DFT results

When Rb3BaSrTaO6 [C2] is calculated with G0W0 from r²SCAN, the calculated band gap by G0W0 is 5.07 eV.